RbZn4AsP2 (space group P4/mmm) by r2SCAN -> magnitude of the Zn quadrupole coupling constant 16.7 MHz, highest Zn NQR frequency 4.73 MHz, V$_{zz}$(As) 3.50 ×10²¹ V/m², arsenic electric field gradient (EFG) asymmetry parameter 0.00, magnitude of the As quadrupole coupling constant 26.3 MHz, highest As NQR frequency 13.1 MHz
Sc$_3$Pd$_2$Ga$_9$ (space group Immm) by r2SCAN -> unscreened Drude plasma energy 2.50 eV, smallest principal Drude plasma energy ħω_p 2.29 eV, first (lowest) plasmon energy 14.82 eV, plasmonic figure of merit −ε′/ε″ at 633 nm 0.02, α$_s$ (opaque sample) 40 %, daylight transmittance of a 10 nm film 16 %
Rb$_3$LiU$_3$S$_8$ (space group R$\bar{3}$m) by r²SCAN+rVV10 -> nearest-neighbour bond length d(U–S) 2.69 angstrom, nearest-neighbour bond length d(Li–S) 2.80 angstrom, nearest-neighbour bond length d(Rb–S) 3.28 angstrom
Li$_3$CeY$_2$Se$_6$ (space group C2/m) by r2SCAN -> electron effective mass for density of states calculations 0.90 m₀, effective density of states at the conduction band edge at 300 K 2.1e+19 cm^-3, energy separation to the next conduction band of the same spin 0.15 eV, opposite-spin CB edge relative to the overall CB minimum 0.07 eV, hole density-of-states effective mass 23 m₀, N$_V$ (300 K) 2.8e+21 cm^-3
PdCd$_6$ (space group Cmcm), (1 0 0)-oriented surface by r2SCAN -> specific surface energy 0.75 J/m2
SrNi$_2$V$_2$O$_8$·2H$_2$O (space group C2/m) by r²SCAN+U -> ΔE$_{hull}$ 3 meV atom⁻¹, mass per unit volume 3.97 g/cm³
Y$_2$PbSnGe$_2$ (space group Pmmn) by r2SCAN -> B$_0$ 61 GPa
SrYCuTe3 (space group Cmcm) by r²SCAN+rVV10 -> Te 5p-band center vs. VBM (occupied states) -2.67 eV
NaTlAgCl$_3$ (space group P2$_1$/m) by r²SCAN+rVV10 shifted to the HSE06 gap -> threshold energy for direct absorption of 1 per micrometer 3.65 eV, calculated E$_{onset}$ − E$_g$ 0.22 eV, threshold energy for direct absorption of 10 per micrometer 4.93 eV, coefficient of direct absorption for 589 nm light 0.00 per μm, theoretical maximum power conversion efficiency of a 0.5 μm thick solar cell from direct absorption 0.7 %
SrGe(PO4)2 (space group C2/c), holes by r²SCAN + SOC -> thermoelectric power (TEP) at 300 K with doping of 1e+18 per cubic centimetre 634 μV/K, thermoelectric power (TEP) at 300 K with doping of 1e+19 per cubic centimetre 437 μV/K, thermoelectric power (TEP) at 300 K with doping of 1e+20 per cubic centimetre 247 μV/K, thermoelectric power (TEP) at 300 K with doping of 1e+21 per cubic centimetre 104 μV/K
BaCeBS4 (space group P21/m) by r2SCAN -> magnetic moment 0.00 μB/atom
SrFe$_2$ZrO$_6$ (space group Pmn2$_1$) by WC (remark: not the ground state) -> magnetic moment 0.64 μB/atom
CrNiCo$_4$Al$_2$ (space group R$\bar{3}$m) by r²SCAN+rVV10 -> DOS within ~0.2 eV of E$_F$ 0.611 states/eV per atom, spin polarization near the Fermi level 26.72 %, largest on-site spin moment 1.594 Bohr magnetons
AgAl$_3$ (space group R$\bar{3}$m) by r2SCAN -> ε′(633 nm) -32, imaginary part of the dielectric function at 633 nm 26
RbNbOI$_4$ (space group C2) by r²SCAN+rVV10 -> hole density-of-states effective mass 3.3 m₀, N$_V$ (300 K) 1.5e+20 cm^-3, energy separation between the two highest valence bands 0.16 eV
Sc$_3$Ni$_2$Rh (space group P4/mmm) by r2SCAN -> E$_{form}$ -0.66 eV per atom